{"compound": "Cu6CrO8 (copper chromium oxide)", "space_group": "No. 225", "method": "r2SCAN+U", "computed smallest direct gap [eV]": 0.27}